Simulation summary

| Compound | Symmetry | Functional | Remark | Result |
|---|---|---|---|---|
| Cu2AlGaSe2Te2 | C2 | LDA | doubtful: it includes the strain energy of another functional's geometry | ΔH_mix relative to CuAlSeTe (I212121) and CuGaSeTe (I212121) 0.796 meV per atom |
| Ge2H4Mg3O9 | P31m | r²SCAN+rVV10 | - | volume per atom 10.4 A^3/atom |